First-principles data

Formula & Symmetry & Functional & Shear modulus G [GPa] & Tensile modulus [GPa] \\
\hline
Ca6Ti5VN12 & Pmm2 & DFT-r2SCAN & 59 & 153 \\